Simulation summary

formula  symmetry  system  functional  average surface stress (fxx + fyy)/2 (positive in tension) [N/m]
EuC₂  No. 139  (101) facet, a half-occupied layer of Eu termination above C  r2SCAN  -0.7
Y2RuPt  P4/mmm  (001) surface, ending in half a plane of Pt over Y  r2SCAN  0.9
SrHg3  P63/mmc  (0001) surface, ending in SrHg3 over SrHg3  r2SCAN  1.1
L21 SnTiFe₂  -  (100) facet, a half-occupied layer of Fe termination above TiSn  r2SCAN  1.7
PdNb₂Se₆  No. 12  (101̄) facet, Se termination above Se and Nb  r²SCAN+rVV10  0.8
Sn₆NiTm₂  No. 65  (110) facet, Sn termination above Tm  r2SCAN  1.4
NbPSe  No. 71  (010) facet, P termination above Nb₂Se₂  r2SCAN  2.9
Ru₂YSi₂  No. 139  (103) facet, Ru termination above Si  r2SCAN  0.9
Co2Ga3  P-3m1  (01-11) surface, ending in Ga over Co  r2SCAN  0.5
ScCo3C  Pm-3m  (110) surface, ending in half a plane of Co over ScCoC  r2SCAN  2.5
NbS2Cl2  C2/m  (010) surface, ending in 2 Cl over Nb  r²SCAN+rVV10  0.1
Sn₁₀Y₁₁  No. 139  (001) facet, a half-occupied layer of Sn termination above 4 Y  r2SCAN  1.6
TiNbSbO6  P-1  (001) surface, ending in half a plane of Sb over 2 O  r2SCAN  -0.2
ZnBa₂S₃  No. 62  (001) facet, Ba termination above S  r²SCAN+rVV10  -0.3
AuCu3-type In₃Y  -  (110) facet, a half-occupied layer of YIn termination above 2 In  r2SCAN  1.6
Cu₂DyGe₂  No. 139  (103) facet, Cu termination above Ge  r2SCAN  0.4
CuSe₂O₅  No. 15  (110) facet, O termination above Se and 2 O  r²SCAN+rVV10  0.2
GeAs4Se7  P-3m1  (10-14) surface, ending in Se over Se and GeAs4Se3  r²SCAN+rVV10  -0.1
Bi₂CaO₆  No. 136  (101) facet, O termination above BiO  r2SCAN  -0.9
CuZr₄Si₄  No. 12  (112) facet, Si termination above ZrSi  r2SCAN  2.0
K2NiF4-type CrSr₂O₄  -  (001) facet, O termination above Sr  r²SCAN+U  1.2
Sc₅As₂Se  No. 62  (010) facet, As termination above Sc  r2SCAN  1.3
Nb₃Te  No. 223  (110) facet, a half-occupied layer of Te termination above Nb  r2SCAN  2.5
BaLa2Te4  Cmcm  (130) surface, ending in BaTe over 2 Te  r²SCAN+rVV10  0.5
Ti₅Si₃B  No. 193  (101̄1) facet, a half-occupied layer of Ti₂B termination above TiSi  r2SCAN  1.4
Al₂EuGe₂  No. 164  (0001) facet, Al termination above Ge  r2SCAN  0.4
CaAgSb  Pnma  (210) surface, ending in Sb over Ca  r2SCAN  0.4
Sc2AsS  R-3m  (10-14) surface, ending in Sc2AsS over Sc2AsS  r2SCAN  1.9
Ba2Cu3VS6  C2/c  (100) surface, ending in Ba over 3 S  r2SCAN  -0.1
Ag₂NdGe₂  No. 139  (101) facet, a half-occupied layer of Nd termination above Ag  r2SCAN  0.4
NiCoSi₄  No. 123  (001) facet, a half-occupied layer of Ni termination above 2 Si  r2SCAN  0.9
Pt₃MoSi₄  No. 62  (001) facet, Si termination above Pt  r2SCAN  1.7